- SrCrO₄ in I4₁/amd: r2SCAN hole mass (in the ab plane) 4.5 m_e, hole mass (along c) 10 m_e
- Sr₅Au₂O₈ in I4/mmm: r2SCAN hole mass (in the ab plane) 1.4 m_e, hole mass (along c) 3.4 m_e
- RbAu₂PS₄ in I222: r2SCAN+rVV10 hole mass (along b) 0.41 m_e, hole mass (along c) 0.54 m_e, hole mass (along a) 1.8 m_e
- C₁₉H₁₈N₂ in P1̄: r2SCAN+rVV10 hole mass (at 24° from [01−1]) 1.4 m_e, hole mass (at 18° from [10−1]) 6.9 m_e, hole mass (at 13° from [111]) 42 m_e
- C12H24S4 in P21: r2SCAN+rVV10 hole mass (along b) 7.5 m_e, hole mass (at 2° from a) 7.7 m_e
- Na₃LiZnRuO₆ in C2: r2SCAN hole mass (at 2° from a) 2.0 m_e, hole mass (along b) 3.0 m_e, hole mass (at 2° from the normal to the ab plane) 21 m_e
- Ce₂(CN₂)NBr in Cmmm: r2SCAN hole mass (along b) 7.7 m_e, hole mass (along c) 17 m_e, hole mass (along a) 23 m_e
- C₁₄H₁₈Cl₂N₆O₆Pd in P1̄: r2SCAN+rVV10 hole mass (at 10° from b) 11 m_e, hole mass (at 14° from the normal to the bc plane) 29 m_e
- Mg2CrV3O11 in P-1: r2SCAN+U hole mass (at 11° from the normal to the bc plane) 40 m_e
- Y₂ScSbO₇ in Imma: r2SCAN hole mass (along a) 0.58 m_e, hole mass (along b) 2.0 m_e, hole mass (along c) 4.6 m_e
- Na₂CuBe₂O₄ in C2/m: r2SCAN hole mass (along a) 9.7 m_e, hole mass (along b) 10 m_e
- SrGe(AsO₄)₂ in C2/m: r2SCAN hole mass (along b) 1.2 m_e, hole mass (at 15° from [10−1]) 1.9 m_e, hole mass (at 10° from [101]) 25 m_e
- EuGdV₂O₈ in I4̄m2: r2SCAN hole mass (in the ab plane) 12 m_e, hole mass (along c) 20 m_e
- KNaAmNbO₅ in P4/nmm: r2SCAN hole mass (in the ab plane) 12 m_e
- AgTeOF₃ in P4₂/n: r2SCAN hole mass (in the ab plane) 22 m_e, hole mass (along c) 0.75 m_e
- Zn₂Ge₃O₈ in C2/m: r2SCAN hole mass (along b) 0.89 m_e, hole mass (at 3° from a) 2.6 m_e